Computed values

## La2CoHfO6 (space group P2_1/c, monoclinic)
r2SCAN+U results
CV at 50 K: 40 J/(mol K)
CV at 100 K: 99 J/(mol K)
CV at 200 K: 173 J/(mol K)
CV at 298 K: 206 J/(mol K)
CV at 600 K: 237 J/(mol K)
CV at 1000 K: 245 J/(mol K)